Computed values

Crystal  Space group  Functional  Bulk modulus [GPa]
ThHf2N4  Cmcm  r2SCAN  222